LDA run on Sb2AsTe (R-3m, #166) finished: unit cell volume (hexagonal axes) = 325.8 Å³, number of atoms in the cell = 12, volume per atom = 27.15 Å³
r2SCAN run on Ca2YC6 (C2/m, #12) finished: unit cell volume = 270.9 Å³, number of atoms in the cell = 18
r2SCAN run on Mo3InO9 (P6mm, #183) finished: unit cell volume (Z = 1) = 186.0 Å³
PET-MAD-S 1.6 (machine-learned potential) run on BaZnF4 (Cmc21, #36) finished: unit cell volume (24 atoms) = 354.1 Å³